DFT-r2SCAN predicts that Hf2NbO6 in #14 (remark: the magnetic order is undecided) has a net moment per formula unit of 1.00 μB.

DFT-r2SCAN predicts that V6FeGa in #200 has a net moment per formula unit of 0.69 μB.

r²SCAN+rVV10 predicts that (NO2)RhF6 in #10 has a net moment per formula unit of 0.00 μB.

DFT-r2SCAN predicts that Sr3CaFe4O8 in #47 has a net moment per formula unit of 0.00 μB.

DFT-PBEsol gives NaHSe in #31 a net moment per formula unit of 0.00 μB.

DFT-PBEsol predicts that Co3Pt3PdZn in #99 (remark: another spin order may be lower) has a net moment per formula unit of 6.69 μB.

r²SCAN+rVV10 predicts that RbEuPS4 in #11 has a net moment per formula unit of 7.0 μB.

DFT-r2SCAN gives Mn2Ga2Si in #164 a net moment per formula unit of 4.78 μB.